Pt4Pb (I4/m) | vdW-DF-cx | conventional cell volume 168.9 Å³ | number of atoms in the cell 10
MgPd2Si (Cmcm) | r2SCAN+rVV10 | conventional cell volume 241.6 Å³ | number of atoms in the cell 16
TiAl5TaFe2 (Cm) | r²SCAN | conventional cell volume (18 atoms) 263.9 Å³ | volume per atom 14.66 Å³
Al2CN (R-3m) | r²SCAN | conventional cell volume (hexagonal axes, 24 atoms) 246.7 Å³
YSc2InN4 (I-4m2) | GGA-PBEsol | conventional cell volume (Z = 2) 197.6 Å³
MgCdCl2 (R-3m) | rVV10 | conventional cell volume (hexagonal axes) 334.3 Å³ | number of formula units Z 3 | volume per atom 27.85 Å³
LiIrS2 (P-3m1) | r2SCAN+rVV10 | conventional cell volume (Z = 1) 62.60 Å³
Li2CdSnSe4 (I-42m) | r²SCAN | conventional cell volume (Z = 2) 418.1 Å³